compound  space group  method  remark  result
TiPtAl  No. 194  r2SCAN meta-GGA  -  volume of the conventional unit cell 91.51 Å³; number of formula units Z 2; volume per atom 15.25 Å³
Sn₂GeSiN₄  No. 28  DFT (PBE)  -  volume of the conventional unit cell 218.2 Å³; number of formula units Z 2
Fe₅Ge₂  No. 166  r2SCAN meta-GGA  -  unit cell volume (hexagonal axes) 257.7 Å³; number of formula units Z 3
PbCO3  P63mc  rev-vdW-DF2  -  volume of the conventional unit cell (10 atoms) 135.4 Å³; volume per atom 13.54 Å³
Ba4Se3Te  Pmmm  DFT-LDA  -  conventional cell volume (8 atoms) 287.4 Å³
FeSi-type chromium monosilicide  -  MACE-MPA-0 (machine-learned potential)  -  volume of the unit cell 100.3 Å³; number of formula units Z 4
cubic hafnium monoboride  -  revPBE  -  unit cell volume 114.8 Å³; number of atoms in the cell 8; volume per atom 14.35 Å³
TaMoCN  No. 174  r2SCAN meta-GGA  -  volume of the conventional unit cell (Z = 3) 135.8 Å³
Sc₄Se₃S  No. 166  r2SCAN meta-GGA  -  unit-cell volume (hexagonal axes) 473.0 Å³; number of formula units Z 3
Na₂CrO₄ (sodium chromate(VI))  No. 70  r2SCAN meta-GGA  -  cell volume V 762.2 Å³; number of formula units Z 8
CuCrTaO6  P42nm  r2SCAN+U  -  unit cell volume 185.2 Å³; number of formula units Z 2
γ-GaSe  R3m  r2SCAN+D3(BJ)  -  conventional cell volume (hexagonal axes, 12 atoms) 294.0 Å³
TiCr₂In  No. 51  r2SCAN meta-GGA  -  volume of the unit cell 260.5 Å³; number of formula units Z 4
SrPdZnGe₂  No. 119  DFT (PBEsol)  -  unit cell volume 194.1 Å³; number of formula units Z 2; volume per atom 19.41 Å³
Ru3Ir  Pmm2  SevenNet-0 (machine-learned potential)  -  conventional cell volume (4 atoms) 56.54 Å³; volume per atom 14.14 Å³
BaCdPb  No. 62  DFT (PBE)  -  cell volume 410.6 Å³; number of formula units Z 4; volume per atom 34.22 Å³
FeIr7  P4/mmm  r2SCAN meta-GGA  -  volume of the unit cell 112.1 Å³; number of formula units Z 1
Ag₅In  No. 189  PET-OMAD-S (machine-learned potential)  -  volume of the conventional unit cell (Z = 1) 103.9 Å³; volume per atom 17.32 Å³
Tl3ClBr2  P-3m1  HSE06 hybrid DFT  -  volume of the conventional unit cell 223.2 Å³; number of formula units Z 1
W₃Ge₂Si₄  No. 42  SevenNet-0 (machine-learned potential)  -  cell volume (36 atoms) 512.9 Å³
Hf2ZrS4Se2  C2/m  r2SCAN+D3(BJ)  -  volume of the conventional unit cell 420.6 Å³; number of atoms in the cell 18; volume per atom 23.37 Å³
Pb₄SnS₃Se₂  No. 44  r2SCAN+SOC  -  cell volume V (20 atoms) 551.6 Å³
ZrMnSi₂  No. 55  r2SCAN meta-GGA  -  unit-cell volume 714.2 Å³; number of formula units Z 12
Hf2MoGa2  P4/mbm  r2SCAN meta-GGA  -  unit cell volume (10 atoms) 174.8 Å³
Hf₂Co  No. 140  SCAN+rVV10  -  volume of the conventional unit cell 205.7 Å³; number of atoms in the cell 12
MnS  P63/mmc  CHGNet 0.3.0 (machine-learned potential)  not the ground state  unit cell volume 68.71 Å³; number of formula units Z 2
MgSnI₄  No. 164  r2SCAN+rVV10  -  cell volume (Z = 1) 223.7 Å³; volume per atom 37.28 Å³
SrYInSnO₆  No. 146  MACE-MPA-0 (machine-learned potential)  -  conventional cell volume (hexagonal axes) 440.0 Å³; number of atoms in the cell 30
CaZr₃₅  No. 191  r2SCAN meta-GGA  -  unit cell volume (36 atoms) 839.5 Å³
ScPt2Sn  I4/mmm  PET-OMAD-S (machine-learned potential)  -  unit cell volume 139.1 Å³; number of atoms in the cell 8
NbRuCu₂  No. 123  SCAN  -  unit cell volume (4 atoms) 54.22 Å³
LiCdHgGaTe₄  No. 82  DFT (PBEsol)  -  conventional cell volume (Z = 2) 508.6 Å³